Computed values

α-WO₃ [P4/nmm] | r2SCAN+rVV10 | unit cell volume 110.7 Å³ | number of atoms in the cell 8
Ba2BiV2O7(PO4) [P21/c] | r2SCAN meta-GGA | unit cell volume 1009 Å³ | number of formula units Z 4